DFT results

| crystal | symmetry | theory | remark | result |
|---|---|---|---|---|
| Hf3ScPd2Au6 | I4mm | r2SCAN | - | volume of the unit cell 430.1 Å³; number of atoms in the cell 24 |
| Ba2ScAgO4 | P4/mmm | r2SCAN | - | volume of the unit cell 143.4 Å³; number of formula units Z 1 |
| FeGa2Al6 | P-62m | PBEsol | - | volume of the unit cell 138.5 Å³; number of formula units Z 1; volume per atom 15.39 Å³ |
| CaAl | Pmmn | r2SCAN | - | volume of the unit cell 522.2 Å³; number of atoms in the cell 20 |
| SrCaCd4Sb4 | P-3m1 | PBEsol | - | volume of the unit cell 288.0 Å³; number of formula units Z 1 |
| MgHgZn2Te4 | P-4m2 | HISS | - | volume of the unit cell 249.6 Å³; number of atoms in the cell 8; volume per atom 31.20 Å³ |
| ZrSi2O6 | C2 | PBEsol | - | volume of the unit cell 282.5 Å³; number of atoms in the cell 18; volume per atom 15.70 Å³ |
| ZrGeSi | Fdd2 | PET-OMat-S (machine-learned potential) | - | volume of the unit cell 421.4 Å³; number of atoms in the cell 24; volume per atom 17.56 Å³ |
| AlGaSi2O6 | P31m | r2SCAN | - | volume of the unit cell 113.5 Å³; number of formula units Z 1 |
| Sc2S3 (discandium trisulfide) | C2/m | MACE-MPA-0+D3(BJ) (machine-learned potential) | - | volume of the unit cell 410.8 Å³; number of atoms in the cell 20; volume per atom 20.54 Å³ |
| TiSnPt2S8 | P2/m | LDA | doubtful: it relaxed to a cell whose proportions differ from the given one's by over 8% | volume of the unit cell (Z = 1) 218.0 Å³; volume per atom 18.17 Å³ |
| ScTaO4 (scandium orthotantalate) | P-4m2 | PET-MAD-S 1.6 (machine-learned potential) | - | volume of the unit cell (6 atoms) 63.10 Å³ |
| KAgO | I4/mmm | PBE | - | volume of the unit cell 553.7 Å³; number of formula units Z 8 |
| PrTh | R-3m | r2SCAN | - | volume of the unit cell (hexagonal axes, Z = 6) 410.5 Å³ |
| InP2N3 | Cm | PBE | - | volume of the unit cell 178.7 Å³; number of atoms in the cell 12; volume per atom 14.89 Å³ |
| LiNbCu4 | F-43m | vdW-DF-cx | - | volume of the unit cell (24 atoms) 313.9 Å³ |
| Sr2Ca6Pd | Fm-3m | r2SCAN | - | volume of the unit cell (Z = 4) 1510 Å³ |
| HfGe3 | Cmcm | PBEsol | - | volume of the unit cell (16 atoms) 283.9 Å³ |
| BeAg2SiTe4 | I-42m | MACE-MPA-0 (machine-learned potential) | - | volume of the unit cell (16 atoms) 462.4 Å³ |
| BaCeN2 | P63/mmc | r2SCAN | - | volume of the unit cell 147.4 Å³; number of formula units Z 2 |
| SrGe2Br5Cl | Cm | r2SCAN+rVV10 | - | volume of the unit cell 560.3 Å³; number of atoms in the cell 18 |
| rock-salt TiN | Fm-3m | rSCAN | - | volume of the unit cell (Z = 4) 75.90 Å³ |
| YCuSn | P3m1 | r2SCAN | - | volume of the unit cell (9 atoms) 195.1 Å³ |
| YCu3Te3 | R-3 | r2SCAN+rVV10 | - | volume of the unit cell (hexagonal axes) 983.2 Å³; number of formula units Z 6; volume per atom 23.41 Å³ |
| HfSi3CGe3 | Pmm2 | PET-OMat-S (machine-learned potential) | - | volume of the unit cell (8 atoms) 159.6 Å³ |
| Zn7S3Te4 | Imm2 | PBEsol | - | volume of the unit cell 668.9 Å³; number of formula units Z 2; volume per atom 23.89 Å³ |
| t-zirconium(IV) oxide | - | PET-OMat-S (machine-learned potential) | - | volume of the unit cell 69.34 Å³; number of formula units Z 2 |
| InBN2 | R3m | SevenNet-l3i5 (machine-learned potential) | - | volume of the unit cell (hexagonal axes, Z = 3) 129.0 Å³; volume per atom 10.75 Å³ |
| RbPbSb | Pnma | r2SCAN+rVV10 | - | volume of the unit cell 461.3 Å³; number of formula units Z 4 |
| MgGa2Te4 | P-42m | PBEsol | - | volume of the unit cell (7 atoms) 219.9 Å³ |
| fluorite-type PtGa2 | Fm-3m | SevenNet-0 (machine-learned potential) | - | volume of the unit cell 216.4 Å³; number of atoms in the cell 12 |
| MgZn3Te4 | P-43m | r2SCAN+D4 | - | volume of the unit cell 235.9 Å³; number of formula units Z 1 |